{"compound": "HfFe6Ge6", "space_group": "P6/mmm, #191", "method": "DFT (PBEsol)", "remark": "not the ground state", "magnetic moment [μB per formula unit]": 7.70}
{"compound": "SrPb2TeO6", "space_group": "R-3, #148", "method": "r2SCAN meta-GGA", "magnetic moment [μB/formula unit]": 0.00}
{"compound": "K2HfF6", "space_group": "Cccm, #66", "method": "r2SCAN meta-GGA", "total magnetic moment [μB per formula unit]": 0.00}
{"compound": "Tl4Nb4O13", "space_group": "Pmma, #51", "method": "r2SCAN meta-GGA", "magnetic moment [μB per formula unit]": 0.00}
{"compound": "TmNiP", "space_group": "F-43m, #216", "method": "DFT (PBEsol)", "remark": "another spin order may be lower", "magnetic moment per formula unit [μB]": 1.82}
{"compound": "EuIr3B2", "space_group": "P6/mmm, #191", "method": "PBEsol+SOC", "net moment per formula unit [μB]": 6.62}
{"compound": "CrGe4", "space_group": "Im-3m, #229", "method": "HSE06 hybrid DFT", "remark": "other calculations of this phase find no net moment", "magnetic moment [μB/formula unit]": 2.70}
{"compound": "SrGdSi4N7", "space_group": "P63mc, #186", "method": "PBE+U", "total magnetic moment per formula unit [μB]": 6.99}
{"compound": "K4Li2Cd2S5", "space_group": "I-4m2, #119", "method": "r2SCAN+rVV10", "total magnetic moment [μB/formula unit]": 0.00}
{"compound": "Hg2SI2", "space_group": "P3m1", "method": "DFT (PBE)", "magnetic moment per formula unit [μB]": 0.00}
{"compound": "Sc3Sb", "space_group": "Pm-3m, #221", "method": "DFT (PBEsol)", "total spin moment [μB per formula unit]": 1.67}
{"compound": "ZrTi2N3", "space_group": "C2/m, #12", "method": "r2SCAN meta-GGA", "M_tot per f.u. [Bohr magnetons]": 0.00}
{"compound": "TiCu2", "space_group": "Cmcm, #63", "method": "DFT (PBEsol)", "remark": "other calculations of this phase find no net moment", "magnetic moment [μB per formula unit]": 0.80}
{"compound": "FeCo3Pt2", "space_group": "P2/m, #10", "method": "DFT (PBEsol)", "remark": "another spin order may be lower", "magnetic moment [μB/formula unit]": 8.50}
{"compound": "Fe2CoNi5", "space_group": "Pmmm, #47", "method": "r2SCAN meta-GGA", "remark": "another spin order may be lower", "M_tot per f.u. [Bohr magnetons]": 11.28}
{"compound": "RhWO5", "space_group": "Pmma, #51", "method": "DFT (PBEsol)", "magnetic moment [μB per formula unit]": 0.28}
{"compound": "MnCo2Ni9", "space_group": "P4/mmm, #123", "method": "DFT (PBEsol)", "magnetic moment [μB/formula unit]": 12.58}
{"compound": "Cr2AlSbSe6", "space_group": "R3, #146", "method": "DFT (PBE)", "remark": "another spin order may be lower", "total spin moment [μB per formula unit]": 6.0}
{"compound": "Sr3PdMnO6", "space_group": "R-3c", "method": "PBE+U", "magnetic moment per formula unit [μB]": 0.00}
{"compound": "La3ThN4", "space_group": "R-3m, #166", "method": "DFT (PBE)", "net moment per formula unit [μB]": 0.00}
{"compound": "perovskite SrHfS3", "method": "r2SCAN meta-GGA", "total spin moment [μB per formula unit]": 0.00}
{"compound": "Zr3CoNi2Zn3", "space_group": "P-62m, #189", "method": "r2SCAN meta-GGA", "remark": "another spin order may be lower", "M_tot per f.u. [Bohr magnetons]": 0.51}
{"compound": "Tl3PbPu2Te6", "space_group": "C2/m, #12", "method": "r2SCAN+rVV10", "magnetic moment [μB per formula unit]": 0.00}
{"compound": "ReMnAl2Sn2", "space_group": "P-4m2, #115", "method": "DFT (PBE)", "remark": "another spin order may be lower", "magnetic moment [μB per formula unit]": 2.7}
{"compound": "RbZn2Sb2", "space_group": "I4/mmm, #139", "method": "r2SCAN meta-GGA", "total spin moment [μB per formula unit]": 0.00}
{"compound": "BaSrRu2O6", "space_group": "Imm2", "method": "WC", "remark": "another spin order may be lower", "total magnetic moment [μB per formula unit]": 2.92}
{"compound": "Ca2PaH8", "space_group": "Immm, #71", "method": "r2SCAN meta-GGA", "total spin moment [μB per formula unit]": 1.00}
{"compound": "Zr7O11N2", "space_group": "P1, #1", "method": "r2SCAN meta-GGA", "net magnetic moment [μB per formula unit]": 0.00}
{"compound": "Cd3BeS4", "space_group": "I-42m, #121", "method": "HSE06+D3", "total spin moment per formula unit [μB]": 0.00}
{"compound": "Ba4VN4", "space_group": "P-1, #2", "method": "r2SCANh", "magnetic moment [μB/formula unit]": 0.00}
{"compound": "Ta4V2FeCo", "space_group": "P4/mmm, #123", "method": "r2SCAN meta-GGA", "remark": "another spin order may be lower", "magnetic moment per formula unit [μB]": 0.94}
{"compound": "Cu3PO4", "space_group": "Pmn21, #31", "method": "r2SCAN meta-GGA", "magnetic moment [μB/formula unit]": 0.00}